DFT results

## Ca6CuGa5 (space group Cmmm)
r2SCAN results
L* (CIELAB colour): 82
CIELAB red-green coordinate a*: 3
color parameter b*: 6
metric chroma C*ab: 6

## SrPt2Ge (space group Pnma)
r2SCAN results
L* (CIELAB colour): 75
CIELAB red-green coordinate a*: -3
color parameter b*: -1
metric chroma C*ab: 3

## LiBaRh2As2 (space group P-3m1)
r2SCAN results
L* (CIELAB colour): 75
CIELAB red-green coordinate a*: -4
color parameter b*: 11
metric chroma C*ab: 12

## MoCrGaC (space group P63mc)
r2SCAN results
L* (CIELAB colour): 75
CIELAB red-green coordinate a*: 2
color parameter b*: 2
metric chroma C*ab: 3

## ZrPoS (space group P3m1)
r²SCAN+rVV10 results
L* (CIELAB colour): 64
CIELAB red-green coordinate a*: 5
color parameter b*: 0.00
metric chroma C*ab: 5

## La3Rh3Zn (space group Cmcm)
r2SCAN results
L* (CIELAB colour): 77
CIELAB red-green coordinate a*: 2
color parameter b*: 2
metric chroma C*ab: 3

## CoAuSn4 (space group P4/mmm)
r2SCAN results
L* (CIELAB colour): 82
CIELAB red-green coordinate a*: -2
color parameter b*: -1
metric chroma C*ab: 2

## Ag4Zn4Al (space group I4/mmm)
r2SCAN results
L* (CIELAB colour): 89
CIELAB red-green coordinate a*: 0.00
color parameter b*: 2
metric chroma C*ab: 2

## Pd6CuAg (space group P4/mmm)
r2SCAN results
L* (CIELAB colour): 85
CIELAB red-green coordinate a*: 1
color parameter b*: 3
metric chroma C*ab: 3

## austenite (Fe)
r2SCAN results
L* (CIELAB colour): 80
CIELAB red-green coordinate a*: -1
color parameter b*: 8
metric chroma C*ab: 8

## ScHf2Te4 (space group C2/m)
r²SCAN+rVV10 results
L* (CIELAB colour): 63
CIELAB red-green coordinate a*: -3
color parameter b*: -2
metric chroma C*ab: 4

## Ba3Pt8Zn (space group R3m)
r2SCAN results
L* (CIELAB colour): 79
CIELAB red-green coordinate a*: 0.00
color parameter b*: 6
metric chroma C*ab: 6

## Ni4Pd2Pt (space group Cmmm)
r2SCAN results
L* (CIELAB colour): 86
CIELAB red-green coordinate a*: 1
color parameter b*: 5
metric chroma C*ab: 5

## Cu5In (space group P4/mmm)
r2SCAN results
L* (CIELAB colour): 85
CIELAB red-green coordinate a*: 1
color parameter b*: 14
metric chroma C*ab: 14

## Sc2Ni3B6 (space group Cmmm)
r2SCAN results
L* (CIELAB colour): 78
CIELAB red-green coordinate a*: 1
color parameter b*: 4
metric chroma C*ab: 4

## Sr2NiZnGa2 (space group Ibam)
r2SCAN results
L* (CIELAB colour): 79
CIELAB red-green coordinate a*: 2
color parameter b*: 5
metric chroma C*ab: 6